Computed values

compound; space group; theory; real part of the dielectric function at 633 nm; dielectric loss factor ε″ at 633 nm wavelength
AlAuNbZn; Pmmm; r2SCAN; 5.3; 14
Ni6TeY12; Im-3; r2SCAN; 2.2; 17
Pt12Y3Zr; P4/mmm; r2SCAN; 24; 29
Sr3Ni4Cu2P6; Immm; r2SCAN; -1.6; 7.9